First-principles data

crystal, space group, method, remark, result
BaTh2Pt3, Cmcm, PBE, -, magnetic moment 0.00 μB per formula unit
Co5Pd3, P4/nmm, r2SCAN, the magnetic order is undecided, M_tot per f.u. 10.69 μB